Within r2SCAN+rVV10, FeCo5 (space group P-3m1, No. 164) is found to have a theoretical density of 8.83 g/cm³, a decomposition energy (negative if stable) of 9 meV atom⁻¹, a cohesion energy of 5.04 eV/atom and a N(EF) of 0.77 per eV per atom.